Simulation summary

Task: estimate the PBEsol result for double perovskite cesium silver indium bromide in Fm-3m.
Answer: volume of the conventional unit cell 1301 Å³ and number of atoms in the cell 40

Task: estimate the MACE-MPA-0 (machine-learned potential) result for SnSi3Ge4 in Pmm2.
Answer: unit cell volume 186.2 Å³ and number of formula units Z 1

Q: What does r²SCAN give for the uranium ruthenium antimonide URuSb2 in P4/nmm?
A: The unit-cell volume is 183.2 Å³, the number of formula units Z is 2 and the volume per atom is 22.90 Å³.

Task: estimate the r²SCAN+D3(BJ)-ATM result for the rubidium silver indium chloride RbAgInCl6 in C2.
Answer: volume of the conventional unit cell (Z = 2) 548.1 Å³

Q: What does r²SCAN+rVV10 give for Ba2La3Te6 in C2/m?
A: The unit cell volume (Z = 2) is 894.5 Å³.

Q: What does MACE-MPA-0 (machine-learned potential) give for Hf2GeSiO8 in I-4?
A: The unit cell volume is 246.1 Å³ and the number of formula units Z is 2.

Q: What does PBEsol give for Au3CdSn in P3m1?
A: The volume of the conventional unit cell (5 atoms) is 103.3 Å³ and the volume per atom is 20.66 Å³.

Q: What does AM05 give for the hafnium vanadium nitride HfV2N in P4/nmm?
A: The volume of the conventional unit cell is 99.59 Å³, the number of atoms in the cell is 8 and the volume per atom is 12.45 Å³.

Task: estimate the PBEsol result for Cu3I2ClBr6 in C2/m.
Answer: volume of the unit cell 626.5 Å³ and number of formula units Z 2

Task: estimate the r²SCAN result for ScCoSn in P42/mmc.
Answer: unit cell volume 117.1 Å³ and number of formula units Z 2

Q: What does Hartree-Fock give for In3P2As in Cm?
A: The conventional cell volume is 662.5 Å³ and the number of atoms in the cell is 24.

Task: estimate the r²SCAN+rVV10 result for SrBa2TeO6 in I4/m.
Answer: unit cell volume 314.0 Å³ and number of formula units Z 2

Q: What does PET-OMat-S (machine-learned potential) give for MnPdCo3Ni3 intermetallic in Pm?
A: The unit cell volume (8 atoms) is 93.60 Å³.

Q: What does SevenNet-0+D3(BJ) (machine-learned potential) give for the bismuth gallium thallium oxide Bi2GaTlO6 in P-6m2?
A: The unit cell volume is 150.3 Å³ and the number of atoms in the cell is 10.

Q: What does r²SCAN give for the thorium rhodium silicide ThRhSi in I4_1md?
A: The volume of the conventional unit cell (Z = 4) is 250.1 Å³ and the volume per atom is 20.84 Å³.

Q: What does r²SCAN give for scandium trialuminide in I4/mmm?
A: The unit cell volume is 277.1 Å³, the number of atoms in the cell is 16 and the volume per atom is 17.32 Å³.

Task: estimate the LDA result for L12 Ir3Zr in Pm-3m.
Answer: unit cell volume (4 atoms) 59.39 Å³ and volume per atom 14.85 Å³

Task: estimate the MACE-MPA-0+D3(BJ) (machine-learned potential) result for the potassium lanthanum aluminum telluride K2LaAlTe4 in C2/m.
Answer: cell volume (Z = 2) 535.1 Å³

Q: What does HSE06 give for double perovskite MgBa2TeO6?
A: The unit-cell volume (Z = 4) is 536.0 Å³.

Task: estimate the r²SCAN+U result for FeScO4H2 in Cc.
Answer: unit cell volume (Z = 4) 285.1 Å³

Q: What does r²SCAN give for Zr2Cu2SnSiAs2 in P-4m2?
A: The volume of the unit cell is 138.2 Å³ and the number of formula units Z is 1.

Task: estimate the r²SCAN-L result for the scandium aluminum oxide Sc3AlO in Pmmm.
Answer: cell volume V (5 atoms) 85.21 Å³ and volume per atom 17.04 Å³

Q: What does r²SCAN give for Ti2FeCo9 intermetallic in P4/mmm (remark: doubtful)?
A: The conventional cell volume (12 atoms) is 137.2 Å³.

Q: What does PET-MAD-S 1.6+D3(BJ) (machine-learned potential) give for chalcopyrite copper indium sulfide in I-42d?
A: The unit cell volume (Z = 4) is 333.8 Å³.